stannite Zn2CuGaSe4 in I-42m was studied in HSE06, where its cell volume V equals 362.5 Å³, its number of atoms in the cell equals 16 and its volume per atom equals 22.66 Å³.
orthorhombic Y2Sc3N5 in #71 was studied in PBEsol, where its cell volume V equals 249.7 Å³ and its number of formula units Z equals 2.
WSe3 in Pm-3m was studied in r2SCAN, where its cell volume V (4 atoms) equals 119.1 Å³.
Within optB86b-vdW, monoclinic SnGe in #12 is found to have a cell volume V of 187.9 Å³ and a number of formula units Z of 4.
tetragonal BaCa2SbAs in #99 was studied in r2SCAN+rVV10, where its cell volume V (5 atoms) equals 196.9 Å³.
Cd4BeSe5 in I-4 was studied in r2SCAN+rVV10, where its cell volume V equals 511.8 Å³ and its number of atoms in the cell equals 20.
N-niobium pentoxide was studied in r2SCAN+rVV10, where its cell volume V (112 atoms) equals 1573 Å³.
Within PBEsol, orthorhombic Pt5NiGeSi2 in #38 is found to have a cell volume V of 257.1 Å³ and a number of formula units Z of 2.